Computed values

Within HSEsol, Ta₄Os₂NiPdSn₄ (I4̄) is found to have a volume of the conventional unit cell (Z = 2) of 452.7 Å³ and a volume per atom of 18.86 Å³.
KTl₄Se₂I (I4/mcm) was studied in r2SCAN+rVV10, where its volume of the conventional unit cell equals 1014 Å³, its number of atoms in the cell equals 32 and its volume per atom equals 31.69 Å³.
the potassium nickel selenide K₂Ni₃Se₄ (Fddd) was studied in r2SCAN, where its volume of the conventional unit cell (72 atoms) equals 1681 Å³.
the barium hafnium phosphide BaHfP₂ (R3̄m) was studied in r2SCAN, where its volume of the conventional unit cell (hexagonal axes, 12 atoms) equals 293.8 Å³.
Within rev-vdW-DF2, defect chalcopyrite CdAl₂Se₄ is found to have a volume of the conventional unit cell (14 atoms) of 360.4 Å³ and a volume per atom of 25.74 Å³.
Within r2SCAN, GdMgCu4 (F-43m) is found to have a volume of the conventional unit cell of 372.0 Å³ and a number of atoms in the cell of 24.
Within PET-OMat-S+D3(BJ) (machine-learned potential), NaCuH₂S₂ (Pccm) (remark: doubtful: it relaxed to a cell whose proportions differ from the given one's by over 8%) is found to have a volume of the conventional unit cell (Z = 2) of 182.6 Å³.
Within PET-OMat-S+D3(BJ) (machine-learned potential), the indium gallium aluminum antimonide InGaAl₃Sb₅ (Cm) is found to have a volume of the conventional unit cell (20 atoms) of 602.8 Å³ and a volume per atom of 30.14 Å³.
Cs3AsF6 (Fm-3m) was studied in PET-MAD-S 1.6 (machine-learned potential), where its volume of the conventional unit cell equals 909.1 Å³, its number of atoms in the cell equals 40 and its volume per atom equals 22.73 Å³.
the niobium tungsten chromium phosphide NbW₂CrP₂ (P4mm) was studied in PBE, where its volume of the conventional unit cell (6 atoms) equals 87.69 Å³.
Within r2SCAN, the Ag-Au-Ga compound Ag₂Au₈Ga (C2/m) is found to have a volume of the conventional unit cell of 381.7 Å³, a number of atoms in the cell of 22 and a volume per atom of 17.35 Å³.
CoPtCu4 (P-3m1) was studied in PBEsol, where its volume of the conventional unit cell equals 72.25 Å³ and its number of atoms in the cell equals 6.
K₃Ba₃Fe₈Co₄As₁₂ (Cmmm) was studied in r2SCAN, where its volume of the conventional unit cell equals 1265 Å³ and its number of atoms in the cell equals 60.
Within LDA, Cd₄As₂Se (P6̄m2) is found to have a volume of the conventional unit cell (7 atoms) of 197.3 Å³.
body-centered cubic Ag was studied in PBEsol, where its volume of the conventional unit cell equals 34.04 Å³ and its number of atoms in the cell equals 2.
the lithium calcium tantalum oxide Li₂CaTa₂O₇ (Cmcm) was studied in r2SCAN, where its volume of the conventional unit cell (Z = 4) equals 550.6 Å³.
Within r2SCAN, Sc4Bi2PSe (P2/m) is found to have a volume of the conventional unit cell (Z = 1) of 184.5 Å³.
Ni2Pd4Zn5Sb2 (R-3m) was studied in r2SCAN, where its volume of the conventional unit cell (hexagonal axes, Z = 3) equals 633.4 Å³.
LaTi₂O₅F (Pnma) was studied in r2SCAN, where its volume of the conventional unit cell (Z = 4) equals 445.0 Å³ and its volume per atom equals 12.36 Å³.
the La-Hf-Ta-Ir compound LaHfTaIr₂ (I4̄m2) was studied in r2SCAN, where its volume of the conventional unit cell (10 atoms) equals 217.4 Å³.
Al₅P₄As (R3m) was studied in PET-OMat-S (machine-learned potential), where its volume of the conventional unit cell (hexagonal axes) equals 641.7 Å³, its number of formula units Z equals 3 and its volume per atom equals 21.39 Å³.
Within r2SCAN+rVV10, Ca₃Ga₂As₂Te₂ (R3̄m) is found to have a volume of the conventional unit cell (hexagonal axes, Z = 3) of 715.0 Å³.
Within PBEsol, WMoN (Imma) is found to have a volume of the conventional unit cell of 143.3 Å³ and a number of atoms in the cell of 12.
Within r2SCAN, the W-Ta-Ti compound WTa₅Ti₂ (P4̄m2) is found to have a volume of the conventional unit cell of 141.3 Å³ and a number of formula units Z of 1.
Within PBEsol, La2Ir2Au (P2/m) is found to have a volume of the conventional unit cell of 113.9 Å³ and a number of atoms in the cell of 5.
Within PET-OMAD-S (machine-learned potential), Pb3SnTe4 (P4/mmm) is found to have a volume of the conventional unit cell (Z = 1) of 263.0 Å³.
Within PBEsol, the iron aluminum gallium boride Fe₆Al₂GaB₆ (C2/m) is found to have a volume of the conventional unit cell of 267.2 Å³ and a number of formula units Z of 2.
Within r2SCAN, the Ni-Rh-Zn compound NiRhZn₂ (Fm3̄m) is found to have a volume of the conventional unit cell (Z = 4) of 199.8 Å³.
Within r2SCAN, Cu₃₂OTe₂₄ (Cm) is found to have a volume of the conventional unit cell (Z = 2) of 2324 Å³.
Within revPBE+D3, the potassium rhenium hydride K₂ReH₉ (P6̄2m) is found to have a volume of the conventional unit cell of 418.7 Å³, a number of formula units Z of 3 and a volume per atom of 11.63 Å³.
Within PBE, the Co-Ti compound CoTi₂ (P3̄m1) is found to have a volume of the conventional unit cell (Z = 1) of 44.11 Å³.
the europium erbium lutetium oxide EuErLuO₄ (Pnma) was studied in PBE+U, where its volume of the conventional unit cell (Z = 4) equals 400.1 Å³ and its volume per atom equals 14.29 Å³.